First-principles data

We ran PBEsol on ZrTeSe [P1] (P1 order with 54% unlike pairs) and found that its ρ is 7.070 g cm⁻³, its avg. NN distance r_NN is 2.796 angstrom, its lattice parameter along the a axis is 5.646 angstrom, its cell length b is 7.399 angstrom and its lattice parameter c is 7.434 angstrom.
When hexagonal GdInO₃ (T = 300 K) is calculated with r²SCAN, the lattice thermal conductivity along the a axis is 12 W/(m·K), the lattice thermal conductivity along the b axis is 12 W/(m·K) and the phonon thermal conductivity parallel to c is 13 W/(m·K).
We ran r²SCAN on the (021) surface plane of Ca₂AuZn₅ [Cmcm] and found that its electron work function is 3.13 eV.
We ran r²SCAN on MnAu₃ [Pmmn] and found that its enthalpy of formation is -0.23 eV per atom.
We ran r²SCAN+U on Ca₂FeCrO₅ [Pnma] and found that its hull distance is 10 meV/atom and its ρ is 4.06 g cm⁻³.
When Ca₂Rh₂Sb [C2/c] is calculated with r²SCAN, the shear elastic modulus is 33.6 GPa, the elastic modulus is 88.4 GPa, the ν is 0.31, the ρ is 6.18 g cm⁻³, the bulk modulus (K) is 77.7 GPa and the universal anisotropy index A^U is 0.44.
We ran r²SCAN+rVV10 with HSE06 band edges on a S interstitial in Bi₂Se₂S [Pnma] (at the chemical potential limit most favorable to the defect) and found that its formation energy in the +2 charge state with the Fermi level at the valence band maximum is 0.00 eV, its formation energy in the +1 charge state with the Fermi level at the valence band maximum is 0.87 eV, its formation energy in the 0 charge state with the Fermi level at the valence band maximum is 1.08 eV, its formation energy in the -1 charge state with the Fermi level at the valence band maximum is 2.95 eV and its formation energy in the -2 charge state with the Fermi level at the valence band maximum is 3.79 eV.
We ran r²SCAN on Mn₂NiZn [P4mm] and found that its first-neighbor distance r(Ni–Zn) is 2.51 angstrom, its first-neighbor distance r(Mn–Ni) is 2.55 angstrom and its closest Mn–Mn contact distance is 2.58 angstrom.